Calculated properties

r²SCAN+rVV10 gives zinc-blende CdS (space group F-43m) a total magnetic moment of 0.00 μB/formula unit.
PBEsol+SOC gives intermetallic Zr₂Sn₂FeCo (space group P42₁2) (remark: another spin order may be lower) a total spin moment of 1.26 μB/formula unit.